Simulation summary

Compound, Symmetry, System, Method, Remark, Electronic heat capacity coefficient γ [mJ/(mol K²)], experiment
TaWCo4(10-10) surface, "P63mc, No. 186", 4.0 Å thick layer, PBEsol+DMFT, -, 81.36, -
Hf2VS2Se4, "P3m1, No. 156", keeping the Hf2ZrS2Se4 lattice, PBEsol+DMFT, -, 89.109, -
LiSmPd2P2, "P-3m1, No. 164", -, PBEsol+DMFT, -, 6.780, -
CaPdSi, P4/nmm, -, PBEsol+DMFT, -, 4.110, -
CoPd2Ni, "R3m, No. 160", -, PBEsol+DMFT, -, 93.72, -
FeN4, "P-1, No. 2", -, PBEsol+DMFT, -, 5.795, -
infinite-layer SrCuO2, -, (001) plane strained biaxially by -0.8%, PBEsol+DMFT, -, 2.796, -
γ-MnS, P63mc, at 6 GPa, PBEsol+DMFT, not the ground state, 6.194, -
YTiIrZn, "F-43m, No. 216", -, PBEsol+DMFT, -, 9.404, -
1T-NbTe2, -, -, PBEsol+DMFT, -, 5.514, NbTe2 (C2/m): Sommerfeld coefficient = 3 mJ/(mol K²)
Ca2RhZn3, "P63/mmc, No. 194", -, PBEsol+DMFT, -, 9.234, -
Co2PtAl3, P4/mmm, "(110) surface, 7.9 Å film", PBEsol+DMFT, -, 24.906, -
Hf3Fe2In, "P4/mmm, No. 123", -, PBEsol+DMFT, -, 14.928, -
Ni3SnN, "Pm-3m, No. 221", -, PBEsol+DMFT, -, 11.590, -
NiGeS3, "P-31m, No. 162", -, PBEsol+DMFT, -, 18.755, -
CsNiH, "Cmcm, No. 63", -, PBEsol+DMFT, -, 2.772, -
Co2LiGe, "Fm-3m, No. 225", -, PBEsol+DMFT, -, 5.696, -
NbPd2, "Immm, No. 71", +2% uniaxial deformation along [100], PBEsol+DMFT, -, 4.422, -
TaW2MoN4, "Pmm2, No. 25", -, PBEsol+DMFT, -, 8.256, -
Ti3C, "R-3c, No. 167", -, PBEsol+DMFT, -, 7.608, -
Nb5WMn4, "P4/mmm, No. 123", -, PBEsol+DMFT, -, 22.74, -
TaNbSi3C5, "P3m1, No. 156", -, PBEsol+DMFT, -, 10.43, -
Co2Ge, "Pnma, No. 62", -1.6% uniaxial deformation along [010], PBEsol+DMFT, -, 17.340, -
2H-NbS2, -, -, PBEsol+DMFT, -, 8.010, "Sommerfeld coefficient = 18 mJ/(mol K²) (2H, approximate value)"